Computed values

| compound | space group | method | energy lowering from the most stable collinear to a spiral spin structure [meV per magnetic atom] | spin rotation per unit length along the spiral propagation direction [° per nm] | spin-spiral wavelength λ [Å] | canting angle from collinear alignment of the spin spiral's closest spins that rotate relative to each other [degrees] |
|---|---|---|---|---|---|---|
| Sc2Mn2Zn6Cd4LuTl3S18 | P-3m1, #164 | r2SCAN | 12.6 | 616 | 6 | 60 |